Calculated properties

compound	symmetry	case	theory	remark	result
V3MoSi2	#42	-	DFT (r2SCAN)	-	electron-phonon coupling constant λ 0.822; electrons' mean free path at 300 K 1.842 nm
Y3ZrN4	#65	-	DFT (r2SCAN)	-	electron-phonon coupling constant λ 0.341; electrons' mean free path at 300 K 12.22 nm
Nb2CuSn	#123	-	DFT (r2SCAN)	doubtful	electron-phonon coupling constant λ 0.468
CoNi3Si8	Pm-3m	-0.75% uniaxial strain along [110]	DFT-PBEsol	-	electron-phonon coupling constant λ 0.166; electrons' mean free path at 300 K 26.70 nm
LaRu2RhB2	#65	-	DFT (r2SCAN)	-	electron-phonon coupling constant λ 0.502; electrons' mean free path at 300 K 5.473 nm
Rh3Al	#221	at the lattice parameters of Rh3Ga	DFT (r2SCAN)	-	electron-phonon coupling constant λ 0.443; electrons' mean free path at 300 K 4.537 nm
NbAu	#51	at the lattice parameters of NbPt	DFT-PBEsol	-	electron-phonon coupling constant λ 0.337; electrons' mean free path at 300 K 7.182 nm